Computed values

formula	space group	functional	minimum nearest-neighbour distance [Å]
Fe2Zr3Si4	C2/m	r²SCAN	2.230